[r2SCAN+rVV10] lead tin sulfide (PbSn3S6) (space group P21/m): NN Sn–S separation = 2.53 Å, NN Pb–S separation = 2.73 Å
[r2SCAN+rVV10] Ba3Bi2O (space group Cmcm): elastic constant C11 = 46.2 GPa, elastic constant C12 = 28.2 GPa, elastic constant C13 = 16.2 GPa, elastic constant C22 = 75.2 GPa, elastic constant C23 = 19.5 GPa, elastic constant C33 = 56.5 GPa
[r2SCAN] TaAgAu (space group P4/nmm): absorption cross section per unit volume of a small sphere in water from 400 to 700 nm = 16 μm²/μm³, absorption cross section per unit volume of a small sphere in water from 700 to 1350 nm = 4.0 μm²/μm³
[r2SCAN] alpha-TiAu, absolute temperature 600 K: percentage ratio of third-order to harmonic forces under classical thermal sampling = 21, percentage contribution of four-phonon processes to the scattering of heat-carrying phonons = 22, coherence contribution to lattice thermal conductivity in percent = 1